Q: What does r2SCAN give for CuAlO₂ (copper aluminum oxide) (space group I-42d, tetragonal)?
A: The enthalpy of formation is -2.1 eV/atom.

Q: What does SOGGA give for Ba₂ScTaO₆ (barium scandium tantalum oxide) (space group P4/mmm, tetragonal)?
A: The enthalpy of formation is -3.2 eV/atom.

Q: What does r2SCAN+D3(BJ) give for C₄H₆N₄O₃Se₂ (space group P-1, triclinic)?
A: The enthalpy of formation is -0.1 eV/atom.

Q: What does optB88-vdW give for TiW₃B₄ (titanium tungsten boride) (space group Pmm2, orthorhombic) (remark: doubtful: it includes the strain energy of another functional's geometry)?
A: The enthalpy of formation is -0.5 eV/atom.